1. Pb$_{3}$SnSe$_{3}$Te in R3m, ε$_{biax}$ = -3% in the (0001) plane: GFN1-xTB (tight binding) minimum optical phonon frequency ω$_{min}$ at the Γ point (imaginary modes negative) 22.26 cm⁻¹
2. LaYCN2O2 in P3m1, at 15 GPa: HISS+SOC minimum optical phonon frequency ω$_{min}$ at the Γ point (imaginary modes negative) 104.5 cm⁻¹
3. InAlP2 in I-42d: rVV10 minimum optical phonon frequency ω$_{min}$ at the Γ point (imaginary modes negative) 80.95 cm⁻¹
4. MgZrZn in P4/nmm, ε$_{biax}$ = +3.6% in the (001) plane: HSE06 hybrid DFT minimum optical phonon frequency ω$_{min}$ at the Γ point (imaginary modes negative) 94.41 cm⁻¹